First-principles data

Ag2Al2TeS3 (C2), (001) surface by DFT-r2SCAN -> surface energy 0.38 J/m²
Zr4O(11-26) (R-3, rhombohedral) by DFT-r2SCAN -> surface energy 1.79 J/m²